First-principles data

At the r2SCAN meta-GGA level, ThCr₂B₆ (Immm) shows a plasma frequency of 3.38 eV, a vF,rms of 3.82 ×10⁵ m/s, a bulk resistivity × electron mean free path of 17.6 ×10⁻¹⁶ Ω m², a minimum plasma frequency of 2.91 eV, a largest intraband plasma frequency of 3.93 eV and a ρλ product along the best axis of 13.1 ×10⁻¹⁶ Ω m². According to r2SCAN meta-GGA, MnGaB (Cmcm) has a mean atomic volume of 10.9 Å³ per atom.